When PdSiS in P2_13, cubic is calculated with G0W0@r²SCAN, with spin-orbit coupling where it matters, at 300 K, the n-type DOS effective mass md* at the G₀W₀ level is 4.10 mₑ.